compound & symmetry & method & result \\
\hline
hexagonal CeNiPdAl$_{3}$ & #194 & PET-OMat-S (machine-learned potential) & cell volume (12 atoms) 207.2 Å³; volume per atom 17.27 Å³ \\
2H-GaAs & - & DFT-PBE & cell volume (Z = 2) 94.77 Å³ \\
KRh2GeAs & Cmcm & DFT (r2SCAN) & cell volume (Z = 4) 435.6 Å³; volume per atom 21.78 Å³ \\
monoclinic Sr$_{3}$CaSe$_{8}$ & #3 & hybrid DFT (HSE06) & cell volume 343.1 Å³; number of atoms in the cell 12 \\
orthorhombic Pb$_{2}$CrGaO$_{5}$ & #46 & PBE+U & cell volume (Z = 4) 511.2 Å³; volume per atom 14.20 Å³ \\
CsCl-type RuSi & Pm-3m & DFT (r2SCAN) & cell volume (2 atoms) 24.86 Å³ \\
monoclinic CsRbH$_{2}$S$_{2}$ & #6 & DFT (r2SCAN) & cell volume (6 atoms) 174.4 Å³ \\
WVO4 & Cmmm & DFT-PBE & cell volume 130.3 Å³; number of formula units Z 2; volume per atom 10.86 Å³ \\
Cs2HgSe & Fm-3m & vdW-DF2 & cell volume (Z = 4) 685.4 Å³ \\
trigonal In$_{4}$TeSe$_{2}$S & #156 & DFT (LDA) & cell volume 225.7 Å³; number of atoms in the cell 8 \\
monoclinic K$_{2}$BrCl$_{5}$ & #14 & r2SCAN+rVV10 & cell volume 454.7 Å³; number of atoms in the cell 16 \\
monoclinic Nb$_{2}$SnO$_{6}$ & #12 & DFT-PBEsol & cell volume 254.8 Å³; number of atoms in the cell 18 \\
monoclinic Li$_{3}$FeCr$_{3}$O$_{8}$ & #12 & r2SCAN+U & cell volume 282.6 Å³; number of formula units Z 2; volume per atom 9.420 Å³ \\
monoclinic Hf$_{2}$Zr$_{2}$S$_{5}$O & #8 & DFT-PBEsol & cell volume (20 atoms) 360.8 Å³ \\
AgHSe & Aem2 & optB88-vdW & cell volume 248.7 Å³; number of atoms in the cell 12 \\
hexagonal Pd$_{6}$GeSi$_{2}$ & #174 & SevenNet-0 (machine-learned potential) & cell volume 134.3 Å³; number of formula units Z 1 \\
tetragonal W$_{2}$MnB$_{2}$ & #127 & DFT (r2SCAN) & cell volume (10 atoms) 106.1 Å³; volume per atom 10.61 Å³ \\
cubic RuAl & #198 & vdW-DF3-opt1 & cell volume (8 atoms) 111.4 Å³; volume per atom 13.92 Å³ \\
trigonal Au$_{2}$CuSn$_{3}$ & #164 & PET-OMat-S (machine-learned potential) & cell volume (Z = 2) 268.5 Å³; volume per atom 22.38 Å³ \\
TiIrSi2 & P4/mmm & BLYP & cell volume (4 atoms) 58.42 Å³; volume per atom 14.61 Å³ \\
orthorhombic Ca$_{6}$Ga$_{5}$Al & #65 & DFT (r2SCAN) & cell volume 586.3 Å³; number of atoms in the cell 24; volume per atom 24.43 Å³ \\
tetragonal Fe$_{6}$CoPt & #123 & MACE-MPA-0 (machine-learned potential) & cell volume (Z = 1) 99.47 Å³; volume per atom 12.43 Å³ \\
monoclinic NaAlSe$_{2}$ & #15 & HISS & cell volume (Z = 4) 402.6 Å³ \\
RuCu2Al6 & Fmmm & DFT-PBEsol & cell volume 579.0 Å³; number of atoms in the cell 36 \\